Computed values

[PBEsol] HfNbAsP in P-6m2, on the lattice of HfZrAsP: density of states N(E) averaged over approximately EF ± 0.2 eV = 0.476 states/eV per atom